Calculated properties

Calculations on RuNb4 [#166] with HISS yield a unit-cell volume (hexagonal axes) of 250.6 Å³ and a number of formula units Z of 3.